DFT results

Ba<sub>4</sub>OP<sub>2</sub> (space group I4/mmm, No. 139) by r2SCAN + spin-orbit coupling => valence spin splitting 0.00 meV, valence spin splitting coefficient α 0.00 eV Å, conduction spin splitting 0.00 meV, conduction spin splitting coefficient α 0.00 eV Å
BaGaGeH (space group P3m1, No. 156) by r²SCAN => electron Frohlich coupling 0.107, electron polaron binding 3.8 meV, electron polaron mass 0.046 m_e, hole Frohlich coupling 0.284, hole polaron binding 10 meV, hole polaron mass 0.47 m_e